## La2Mg3Ag9 (space group C222)
DFT (r2SCAN) results
unit cell volume (28 atoms): 576.0 Å³
volume per atom: 20.57 Å³

## Nb2CrMn3 (space group P4/mmm)
DFT-PBEsol results
unit cell volume (6 atoms): 77.17 Å³

## TiS2 (space group P63/mmc)
PBE+D3(BJ) results
unit cell volume (Z = 2): 109.8 Å³

## Au2Al2STeSe2 (space group C2)
MS0 results
unit cell volume: 393.4 Å³
number of formula units Z: 2

## NaBaP (space group P-62m)
r2SCAN+rVV10 results
unit cell volume (9 atoms): 252.5 Å³

## YSc2Al2N5 (space group C2/m)
DFT-PBEsol results
unit cell volume: 215.3 Å³
number of formula units Z: 2

## LaRhAs (space group P63/mmc)
SevenNet-l3i5 (machine-learned potential) results
unit cell volume: 132.6 Å³
number of atoms in the cell: 6

## SiOCl2 (space group P-1)
r2SCAN+rVV10 results
unit cell volume (16 atoms): 356.3 Å³

## LaCoIn3Ga (space group Cmcm)
DFT-PBE results
unit cell volume: 539.5 Å³
number of atoms in the cell: 24

## B2 FeSi
r2SCAN+rVV10 results
unit cell volume: 20.16 Å³
number of formula units Z: 1

## Cd2ZnSe3 (space group P3m1)
CHGNet 0.3.0 (machine-learned potential) results
unit cell volume (Z = 1): 166.7 Å³

## alpha-SnO
PBE+D3(BJ) results
unit cell volume (4 atoms): 70.07 Å³
volume per atom: 17.52 Å³